First-principles data

PET-OMAD-S (machine-learned potential) predicts that rhombohedral Hf2GaGe3 in R-3m, No. 166 has a lowest optical phonon at the zone centre (negative if imaginary) of -103.7 cm⁻¹.
GFN1-xTB (tight binding) predicts that 3R-molybdenum diselenide in R3m, No. 160 (uniaxially strained by -3% along [11-20], zero transverse strain) (remark: doubtful: it relaxed to a cell whose proportions differ from the given one's by over 8%) has a lowest optical phonon at the zone centre (negative if imaginary) of 131.7 cm⁻¹.
PET-MAD-S 1.6 (machine-learned potential) gives trigonal NaGaPH in P3m1, No. 156 a lowest optical phonon at the zone centre (negative if imaginary) of 113.8 cm⁻¹.
r2SCAN predicts that tetragonal Na2ScGaS4 in I-4, No. 82 has a lowest optical phonon at the zone centre (negative if imaginary) of 94.15 cm⁻¹, a mean electronic relative permittivity of 4.100, a long-wavelength refractive index (mean over directions) of 2.025 and a birefringence (extraordinary less ordinary index) of -0.004.
BLYP predicts that tetragonal In4SbPBi2 in I-4, No. 82 has a lowest optical phonon at the zone centre (negative if imaginary) of 33.35 cm⁻¹.
PBEsol gives cubic boron phosphide (-2.4% uniaxial strain parallel to [001]) a lowest optical phonon at the zone centre (negative if imaginary) of 821.7 cm⁻¹.
PBEsol gives cubic MnFePtGa in F-43m, No. 216 a lowest optical phonon at the zone centre (negative if imaginary) of 170.7 cm⁻¹.
MACE-MPA-0 (machine-learned potential) predicts that orthorhombic LaAg4Zn in Cmmm, No. 65 has a lowest optical phonon at the zone centre (negative if imaginary) of 36.22 cm⁻¹.
SevenNet-0 (machine-learned potential) gives Ag2ZnGeS3Te in Cm a lowest optical phonon at the zone centre (negative if imaginary) of 38.61 cm⁻¹.
r2SCAN predicts that rhombohedral Sr2LaTaO6 in R-3, No. 148 has a lowest optical phonon at the zone centre (negative if imaginary) of 73.08 cm⁻¹.
PBEsol gives trigonal Zn8SeTe7 in P3m1, No. 156 (under biaxial strain of -3% in the (10-10) plane) a lowest optical phonon at the zone centre (negative if imaginary) of 18.97 cm⁻¹.
r2SCAN+D3(BJ) predicts that triclinic Nb2TiSnS8 in P-1, No. 2 has a lowest optical phonon at the zone centre (negative if imaginary) of 29.41 cm⁻¹.
HSE06 gives LaAuGa2 in R-3m (-1.5% biaxial strain in the (0001) plane) a lowest optical phonon at the zone centre (negative if imaginary) of 73.02 cm⁻¹.
HSE06 predicts that trigonal Cs2SnH6 in P-3m1, No. 164 has a lowest optical phonon at the zone centre (negative if imaginary) of 51.29 cm⁻¹.
PBEsol gives CdZn3W4O16 in P2 a lowest optical phonon at the zone centre (negative if imaginary) of 69.19 cm⁻¹, a mean electronic relative permittivity of 5.328 and a long-wavelength refractive index (mean over directions) of 2.308.
PET-OMat-S (machine-learned potential) gives orthorhombic Pd4AuCuSn2 in Pmmm, No. 47 (under biaxial strain of -1.5% in the (001) plane) a lowest optical phonon at the zone centre (negative if imaginary) of 46.39 cm⁻¹.
LDA gives orthorhombic GeSSe in I2_12_12_1, No. 24 (remark: doubtful: it relaxed to a cell whose proportions differ from the given one's by over 8%) a lowest optical phonon at the zone centre (negative if imaginary) of 46.31 cm⁻¹.
PBEsol gives tetragonal Li2TlGaS4 in I-4, No. 82 a lowest optical phonon at the zone centre (negative if imaginary) of 75.17 cm⁻¹, a mean electronic relative permittivity of 5.842, a long-wavelength refractive index (mean over directions) of 2.417 and a birefringence (extraordinary less ordinary index) of 0.100.
HSE06+D3(BJ) gives triclinic CH2N4 in P1, No. 1 (pressure: 2 GPa) a lowest optical phonon at the zone centre (negative if imaginary) of 146.6 cm⁻¹.
PET-OMat-S (machine-learned potential) predicts that tetragonal MnCoZn4 in P4/mmm, No. 123 has a lowest optical phonon at the zone centre (negative if imaginary) of 72.92 cm⁻¹.
PBEsol gives rhombohedral Sb3Se2 in R-3m, No. 166 a lowest optical phonon at the zone centre (negative if imaginary) of 43.85 cm⁻¹.
SevenNet-0 (machine-learned potential) predicts that hexagonal SrNi in P6_3/mmc, No. 194 (constrained to the BaNi lattice) has a lowest optical phonon at the zone centre (negative if imaginary) of -95.84 cm⁻¹.
PBEsol gives tetragonal SrCuGe3 in I4mm, No. 107 a lowest optical phonon at the zone centre (negative if imaginary) of 95.32 cm⁻¹.
HSE06 predicts that tetragonal Ti4Ni4In2BiSb in I-4, No. 82 (-1.5% biaxial strain in (001), no Poisson relaxation) has a lowest optical phonon at the zone centre (negative if imaginary) of 95.54 cm⁻¹.
r2SCAN gives AgSc4AlSe8 in P-42m a lowest optical phonon at the zone centre (negative if imaginary) of 28.21 cm⁻¹.
r2SCAN gives Cs2MnI5Br in I4mm a lowest optical phonon at the zone centre (negative if imaginary) of 24.78 cm⁻¹.
PBEsol predicts that orthorhombic Ti2P2TeSe in Imm2, No. 44 has a lowest optical phonon at the zone centre (negative if imaginary) of 128.2 cm⁻¹.
r2SCAN gives tetragonal InAl2NAs2 in I-4m2, No. 119 (under biaxial strain of +2% in the (001) plane) a lowest optical phonon at the zone centre (negative if imaginary) of 66.52 cm⁻¹.
PBEsol gives YAgSeS in P3m1 (+1% biaxial strain in the (0001) plane) a lowest optical phonon at the zone centre (negative if imaginary) of 15.63 cm⁻¹, a mean electronic relative permittivity of 8.076, a long-wavelength refractive index (mean over directions) of 2.842 and a birefringence (extraordinary less ordinary index) of -0.085.
PET-OMat-S (machine-learned potential) predicts that cubic RhSbSe in P2_13, No. 198 (pressure: 10 GPa) has a lowest optical phonon at the zone centre (negative if imaginary) of 102.6 cm⁻¹.
PET-OMat-S (machine-learned potential) gives tetragonal CaAg3Ga in I4mm, No. 107 a lowest optical phonon at the zone centre (negative if imaginary) of 65.91 cm⁻¹.
PBEsol predicts that cubic Pd6Cu2B in Fm-3m, No. 225 has a lowest optical phonon at the zone centre (negative if imaginary) of -48.67 cm⁻¹.